[PET-OMat-S (machine-learned potential)] orthorhombic Ba2Ga3Si (space group No. 38): volume of the unit cell = 341.1 Å³, number of formula units Z = 2